Calculated properties

Cu3As2O8 (011) in P-1, terminated by Cu over O, from the bulk band edges by hybrid DFT (HSE06) -> surface ionisation energy 8.1 eV
Ag2WSe4, sheet by DFT (r2SCAN) -> ionisation energy 5.3 eV